Simulation summary

1. Pd2Th in I4/mmm, #139: GGA-PBE unit cell volume (12 atoms) 254.6 Å³
2. AlInTe2 in P-6m2, #187: MACE-MPA-0+D3(BJ) (machine-learned potential) unit cell volume (8 atoms) 262.7 Å³, volume per atom 32.83 Å³
3. PbCaS2 in R-3m, #166: GGA-PBE volume of the unit cell (hexagonal axes) 303.0 Å³, number of formula units Z 3
4. YGaN2 in R-3m: LAK unit cell volume (hexagonal axes) 147.1 Å³, number of atoms in the cell 12, volume per atom 12.26 Å³
5. Zr4Al3C6 in P63/mmc: r²SCAN volume of the unit cell 320.7 Å³, number of atoms in the cell 26
6. Nb6CuAsP in P-6: r²SCAN cell volume V 148.4 Å³, number of formula units Z 1, volume per atom 16.49 Å³
7. TiMoCo4 in R-3m: r²SCAN (remark: doubtful) unit cell volume (hexagonal axes) 446.6 Å³, number of formula units Z 6
8. BN in Fmm2, #42: GFN1-xTB (tight binding) volume of the unit cell 74.28 Å³, number of atoms in the cell 8
9. delta1-MoN: r²SCAN volume of the conventional unit cell (2 atoms) 20.15 Å³
10. ZnMg2O3 in P-3m1, #164: LDA cell volume (6 atoms) 55.95 Å³
11. Mo3ZrC4 in I4/mmm, #139: HSE volume of the conventional unit cell 170.8 Å³, number of atoms in the cell 16
12. AgBa2Si in R3m, #160: r²SCAN volume of the unit cell (hexagonal axes) 497.3 Å³, number of atoms in the cell 12
13. WTaS4 in P-6m2, #187: rev-vdW-DF2 conventional cell volume 112.3 Å³, number of formula units Z 1
14. AuLaO2 in P2/c, #13: HSE volume of the unit cell (Z = 2) 145.9 Å³
15. Cu5Y4Ca in P4/mmm, #123: r²SCAN cell volume V 210.6 Å³, number of formula units Z 1, volume per atom 21.06 Å³
16. SrHg2Mg2 in I4/mmm: MS-PBEl unit cell volume 268.5 Å³, number of atoms in the cell 10, volume per atom 26.85 Å³
17. Cu3Pt3Hf2 in Pmmm, #47: GGA-PBEsol unit cell volume (Z = 1) 119.6 Å³, volume per atom 14.95 Å³
18. HgCd2PbSe4 in Ama2, #40: GGA-PBEsol unit cell volume 987.5 Å³, number of atoms in the cell 32
19. Fe2SmSiC in Cmcm, #63: r²SCAN unit cell volume (20 atoms) 281.4 Å³
20. ZnO in Pbca, #61: r²SCAN volume of the unit cell 197.7 Å³, number of atoms in the cell 16
21. CdPb2SeTe2 in P-3m1, #164: GGA-PBE volume of the unit cell 187.6 Å³, number of formula units Z 1
22. NiCo3Pd2Pt2 in C2/m, #12: GGA-PBEsol volume of the conventional unit cell (Z = 2) 204.8 Å³
23. Gd2H2I3Cl in P3m1, #156: r²SCAN+rVV10 unit-cell volume 201.8 Å³, number of formula units Z 1, volume per atom 25.22 Å³
24. Ni2LaGe in R-3m, #166: r²SCAN unit-cell volume (hexagonal axes) 216.0 Å³, number of atoms in the cell 12